First-principles data

Formula  Space group  Theory  Result
Ru2GaP  P4/mmm  DFT (r2SCAN)  density of states at the Fermi energy 0.19 per eV per atom
W2FeB2  P4/mbm  DFT (r2SCAN)  logarithmic volume derivative of the magnetic moment 1.36; bulk modulus of elasticity 316 GPa